Computed values

With r²SCAN+rVV10, we obtain for BaAgRbBr4 [P2_1/m] a formation enthalpy of -1.75 eV/atom. With DFT-r2SCAN, we obtain for Os5TaSc2B2 [P4/mbm] a formation enthalpy of -0.52 eV/atom. Calculations on Zn2Cu9Ca [I4_1/amd] with DFT-r2SCAN yield a formation enthalpy of -0.08 eV/atom. With PET-MAD-S 1.6 (machine-learned potential), we obtain for ZnAlAg2Pd4 [P4/mmm] a formation enthalpy of -0.50 eV/atom.